DFT-HSE06 run on B35 FeGe finished: volume of the unit cell = 93.67 Å³, number of formula units Z = 3, volume per atom = 15.61 Å³
DFT-r2SCAN run on YCuSnSeS2 (Cc) finished: volume of the conventional unit cell = 545.3 Å³, number of formula units Z = 4, volume per atom = 22.72 Å³
DFT-r2SCAN run on KCuF4 (I4/mcm) finished: unit cell volume (24 atoms) = 367.0 Å³, volume per atom = 15.29 Å³
DFT-r2SCAN run on Hg2VO3(PO4) (Cm) finished: volume of the unit cell (22 atoms) = 305.6 Å³
DFT-PBEsol run on ordered Ir3In0.5Al0.5 (P4/mmm, No. 123) finished: cell volume = 116.8 Å³, number of atoms in the cell = 8
DFT-PBEsol run on Sc2O2S (P-3m1) finished: unit cell volume (Z = 1) = 66.11 Å³, volume per atom = 13.22 Å³
MS1 run on CaZn4 (I4/mmm, No. 139) finished: volume of the unit cell (Z = 2) = 185.1 Å³, volume per atom = 18.51 Å³
DFT-r2SCAN run on Ag2Al5 (C2/m, No. 12) finished: volume of the unit cell (14 atoms) = 227.8 Å³
DFT-r2SCAN run on Zn2P2O7 (P21/c, No. 14) finished: cell volume = 240.2 Å³, number of formula units Z = 2
DFT (LDA) run on ordered MgSe0.5Te0.5 (R-3m, No. 166) finished: unit cell volume (hexagonal axes) = 267.2 Å³, number of atoms in the cell = 12, volume per atom = 22.26 Å³
MACE-MPA-0 (machine-learned potential) run on SrMgHgN2 (I4mm, No. 107) finished: cell volume V = 176.5 Å³, number of atoms in the cell = 10, volume per atom = 17.65 Å³
DFT-r2SCAN run on La4IrRh3Au2 (Cm) finished: cell volume V = 464.4 Å³, number of formula units Z = 2